First-principles data

| Formula | Symmetry | Functional | Result |
|---|---|---|---|
| PbSn3O8 | R-3, #148 | r²SCAN+rVV10 | volume of the conventional unit cell (hexagonal axes) 410.4 Å³; number of atoms in the cell 36 |
| WC-type vanadium mononitride | P-6m2, #187 | TM | unit-cell volume 17.11 Å³; number of atoms in the cell 2 |